At the anisotropic Eliashberg theory in r²SCAN level, NiBe3 [Fm-3m, no. 225] (spin-orbit: if heavy) shows a r2SCAN superconducting critical temperature from the anisotropic Eliashberg equations with any spin–orbit coupling (SOC) correction applied of 1.9 K.
At the anisotropic Eliashberg theory in r²SCAN level, SrMg2Ag4 [I4/mmm] shows a r2SCAN superconducting critical temperature from the anisotropic Eliashberg equations with any spin–orbit coupling (SOC) correction applied of 0.0 K.